Calculated properties

We ran rVV10 on NbSe2IBr [P-1] and found that its lowest optical phonon frequency at Γ (imaginary shown as negative) is 52.88 cm⁻¹.
When AlPt4Ti [Cmmm, #65] (+2% biaxial strain in the (001) plane) is calculated with EAM (force field) (remark: doubtful: it relaxed to a cell whose proportions differ from the given one's by over 8%), the lowest optical phonon frequency at Γ (imaginary shown as negative) is 64.19 cm⁻¹.
When CoNbO7Sr3 [Cm, #8] is calculated with r²SCAN+U, the crystal density is 5.36 g/cc.
When the (101) surface of TiVGe [P4/nmm] (9.5 Å film) is calculated with vdW-DF-cx (remark: doubtful: it includes the strain energy of another functional's geometry), the surface energy is 2.95 J m⁻².
We ran r2SCAN on AgIn2Ti [P4/mmm, #123] and found that its atomic volume is 19.5 Å^3/atom.
When Ba3ScMo2O9 [Cm] is calculated with HSE06, the theoretical band-gap energy is 1.38 eV.
We ran PBEsol on Cs2PdS2 [Immm, #71] and found that its E_f is -0.94 eV/atom.
We ran r²SCAN+rVV10 on the TiAl(101)/Sr-terminated cubic perovskite-structured SrMoO3(001) interface (remark: this method failed its lab check) and found that its work of separation (WoS) is 1.40 J m⁻², its work of adhesion (capped at twice the metal surface energy) is 1.40 J m⁻² and its contact angle is 108 degrees.
We ran MACE-MPA-0 (machine-learned potential) on H2I4KRb [I4, #79] and found that its E_f is -0.90 eV/atom.
When C10H12O8 [P-1, #2] is calculated with r²SCAN+rVV10, the E_f is -0.53 eV/atom.
When AgAl7La2 [P-4m2, #115] is calculated with r2SCAN, the real part of the dielectric function at 633 nm is -5.3 and the ε2 at 633 nm is 31.
When C4NbTa3 [Cmmm, #65] is calculated with r2SCAN, the C_abs/V of a small sphere in water (400–700 nm) is 27 μm²/μm³ and the C_abs/V of a small sphere in water (700–1350 nm) is 3.9 μm²/μm³.
We ran r²SCAN+rVV10 on trigonal CaMg2N2(0001) on tetragonal LuVO4(100) and found that its work of interfacial separation is 0.843 J m⁻², its closest atomic contact across the interface is 1.97 Å and its dipole potential step across the interface is -1.37 eV.
When a Ba6F26Mg7(001) slab [Immm, #71] (top layer Mg, then 4 F and 3 Ba, from the bulk band edges) is calculated with r2SCAN, the surface ionization energy is 8.28 eV.
When NbTa3Co7Cu [P3m1] (+4.5% shear strain between [1-100] and [0001]) is calculated with r2SCAN, the theoretical band-gap energy is 0.00 eV.
We ran r2SCAN on GdLu3O6 [Pm, #6] and found that its G is 74 GPa and its modulus of elasticity is 194 GPa.
When SiHTe [C2/m] is calculated with r²SCAN+rVV10, the energy above the convex hull is 54 meV per atom, the atomization energy per atom is 3.22 eV/atom, the crystal density is 3.20 g/cc and the formation enthalpy with spin-orbit coupling is 0.003 eV/atom.
When cubic GeTe(111) on hexagonal CaAgP(10-10) is calculated with r²SCAN+rVV10, the work of interfacial separation is 1.29 J m⁻², the closest atomic contact across the interface is 2.55 Å and the dipole potential step across the interface is 1.78 eV.
We ran PBEsol on Co8SiSn3Ti4 [R-3m, #166] and found that its atomic volume is 13.0 Å^3/atom.
We ran r²SCAN+D3(BJ)-ATM on As2BeK3Rb [R3m, #160] and found that its theoretical band-gap energy is 1.36 eV.
When amorphous Zn53Sn47 oxide is calculated with r²SCAN+rVV10 (remark: a learned potential made the glass), the mass per unit volume is 6.235 g/cc, the modulus of elasticity is 117.708 GPa, the average coordination number of the cations is 5.156, the average bond length is 2.040 Å and the formation energy relative to the pure elements is -1.679 eV/atom.
When Cd2S3Se2Zn3 [R-3m, #166] is calculated with MACE-MPA-0 (machine-learned potential), the elastic tensor component C11 is 69.37 GPa, the elastic tensor component C12 is 93.69 GPa, the elastic tensor component C13 is 49.56 GPa, the elastic tensor component C33 is 122.5 GPa and the elastic tensor component C44 is 29.50 GPa.
We ran r²SCAN+U+rVV10 on B4Fe4O16Pb3Sr [Pm, #6] and found that its magnetization M is 0.00 μB per atom.
We ran PBEsol on CaCl4K2 [C2/m, #12] and found that its static εr is 6.6.
We ran r2SCAN on BiSc2TeO8 [Cmmm] and found that its number of 6s electrons per bismuth atom in filled states is 1.5, its centroid of the occupied Bi 6s PDOS (EF = 0) is -8.84 eV, its number of 6p electrons per bismuth atom in filled states is 1.2, its centroid of the occupied Bi 6p PDOS (EF = 0) is -5.08 eV, its number of 3d electrons per scandium atom in filled states is 1.1 and its centroid of the occupied Sc 3d PDOS (EF = 0) is -3.91 eV.
When holes in Bi2Ge2Se5 [P-3m1] is calculated with HSE06 + SOC, the Seebeck coefficient S at T = 600 K and doping concentration 1e+18 cm⁻³ is 416 uV/K, the Seebeck coefficient S at T = 600 K and doping concentration 1e+19 cm⁻³ is 419 uV/K, the Seebeck coefficient S at T = 600 K and doping concentration 1e+20 cm⁻³ is 242 uV/K and the Seebeck coefficient S at T = 600 K and doping concentration 1e+21 cm⁻³ is 99 uV/K.
We ran r2SCAN on Ba2O11P2TeZn2 [P21/c, #14] and found that its Vzz(Te) is -51.2 ×10²¹ V/m² and its EFG asymmetry parameter η at the Te site is 0.37.
We ran HSEsol on a freestanding sheet of ScCl3 (scandium trichloride) and found that its electron affinity (EA) is 3.73 eV.
We ran r²SCAN+rVV10 on BaGa3Sn [I4mm, #107] and found that its atomic volume is 24.5 Å^3/atom.
We ran r2SCAN on MgPd5Sb [P4/mmm, #123] (remark: metallic, and in good metals electrons carry most of the heat) and found that its bulk-to-shear modulus ratio is 2.72, its longitudinal wave velocity is 4.67 km s⁻¹, its transverse sound velocity is 2.32 km s⁻¹, its average sound velocity is 2.61 km s⁻¹, its characteristic Debye temperature Θ is 303 K and its amorphous limit of the lattice thermal conductivity is 0.79 W m-1 K-1.
We ran r2SCAN on Au3PtZn8 [Fmmm, #69] and found that its C44 is 20.8 GPa, its C55 is 14.8 GPa and its C66 is 6.9 GPa.
We ran r2SCAN on Ag2PuS6Sc2 [C2/m, #12] and found that its E_f is -1.51 eV/atom.